At the r²SCAN level, Ta3Cr3N (Fd-3m) shows an electrons per atom (filled shells, Ta 5d) of 3.8, a band centre from the Fermi level (filled shells, Ta 5d) of -2.87 eV, an electrons per atom (filled shells, Cr 3d) of 5.1, a band centre from the Fermi level (filled shells, Cr 3d) of -2.18 eV, an electrons per atom (filled shells, N 2p) of 4.1 and a band centre from the Fermi level (filled shells, N 2p) of -6.59 eV. At the rev-vdW-DF2 level, HfSnPt2Se8 (#12) shows a formation energy of -0.58 eV per atom. According to r²SCAN, Cs2KScF6 (Fm-3m) has an elastic constant (C11) of 76.6 GPa, an elastic constant (C12) of 18.6 GPa and an elastic constant (C44) of 14.3 GPa. According to SOGGA11, V3CuN (#221) (lattice parameters set to Co3CuN values) has a lowest optical phonon at the zone centre (negative if imaginary) of 233.3 cm⁻¹. According to r²SCAN, RbLiSiF6 (#149) has a nearest neighbours (Si–F) of 1.70 Å, a nearest neighbours (Li–F) of 2.02 Å and a nearest neighbours (Rb–F) of 2.78 Å. According to r²SCAN, VCoIrZn (#216) has a colour CIELAB (L*) of 83, a colour CIELAB (a*) of -2, a colour CIELAB (b*) of 3 and a colour CIELAB (C*) of 4. According to r²SCAN, Sr2Ag4In3 (Cmce) has a nearest neighbours (Ag–In) of 2.85 Å and a nearest neighbours (Sr–Ag) of 3.24 Å. At the r²SCAN level, a Hf dopant on an Al site complexed with a C dopant on an Al site (HfAl–CAl) in alpha-aluminum oxide (#167) (remark: C_Al–Hf_Al(0) has rearranged away from the named sites) shows a binding energy (positive if they attract) (C_Al(-1) + Hf_Al(+1) → C_Al–Hf_Al(0)) of 2.01 eV. According to r2SCAN with HSE06 band edges, Ni3Si on Si(001), with segregated P (remark: this method failed its lab check) has an electron barrier of 0.45 eV and a hole barrier of 0.67 eV. According to r²SCAN, Ti4Mn3Au (P4/mmm) has a net spin moment (with spin-orbit coupling) of 1.59 μB per formula unit. At the r2SCAN + SOC level, mobile holes (h⁺) in barium tetraborate (BaB4O7) (#62) shows a Seebeck coefficient at 900 K (doping 1e+18 per cm³) of 812 μV/K, a Seebeck coefficient at 900 K (doping 1e+19 per cm³) of 613 μV/K, a Seebeck coefficient at 900 K (doping 1e+20 per cm³) of 415 μV/K and a Seebeck coefficient at 900 K (doping 1e+21 per cm³) of 216 μV/K. At the rev-vdW-DF2 level, HfTe2I2 (#2) shows a formation energy of -0.83 eV per atom. At the r2SCAN+rVV10 level, NaV5Te8 (#8) shows a net magnetic moment of 0.00 μB per atom. According to r²SCAN, CaMg2Zn (#63) has a quadrupole coupling size (Zn) of 11.6 MHz and a highest NQR line (Zn) of 3.36 MHz. At the r2SCAN+rVV10 level, RbBeScSe3 (Cmcm) shows a mean electron effective mass of 0.79 electron masses. At the r²SCAN level, Y2Ir4CuGa3 (#115) shows a states at the Fermi level of 0.41 per eV per atom. According to GGA-PBEsol, Rb2AsOF5 (#107) ((110) in-plane biaxial strain of -1%) has a static dielectric constant of 5.6. According to r2SCAN+rVV10, C12H9ClFNO3 (#2) has a nearest neighbours (C–Cl) of 1.71 Å. At the LDA level, In2Al5As4Sb3 (#160) shows a volume of 26.3 Å³ per atom. According to r2SCAN with HSE06 band edges, the Si self-interstitial (Si_{i}) in alpha-silicon nitride (at the chemical potential limit most favorable to the defect) has a formation energy with Fermi level at valence band top (charge +3) of -0.69 eV, a formation energy with Fermi level at valence band top (charge +1) of 2.60 eV, a formation energy with Fermi level at valence band top (charge 0) of 6.25 eV and a formation energy with Fermi level at valence band top (charge -1) of 10.41 eV. At the r2SCAN+DMFT at 600 K with a fixed double counting level, Y2MnRh4B4 (#69) (double counting: fixed, bands: r2scan, kelvin: 600) shows a magnetic ions' share of the states at the poorer edge of the gap by DMFT, taken as 0 if there is no gap or a wide band sets it of 0.00 %. According to r²SCAN, Zr8Co2Pt (#12) has an electrons per atom (filled shells, Zr 4d) of 3.1, a band centre from the Fermi level (filled shells, Zr 4d) of -1.93 eV, an electrons per atom (filled shells, Co 3d) of 7.9, a band centre from the Fermi level (filled shells, Co 3d) of -2.15 eV, an electrons per atom (filled shells, Pt 5d) of 8.9 and a band centre from the Fermi level (filled shells, Pt 5d) of -4.37 eV. At the r2SCAN with HSE06 band edges level, B on N's site in Mg8B5N10I (Imma) (site 16j at 0.14 0.12 0.1) (remark: further charges may be stable) shows a unpaired electrons (charge +4) of 0.00, a unpaired electrons (charge +3) of 1, a unpaired electrons (charge +1) of 1, a unpaired electrons (charge 0) of 2 and a unpaired electrons (charge -1) of 1. At the r²SCAN level, SrSnF6 (#225) shows a formation energy of -3.32 eV per atom.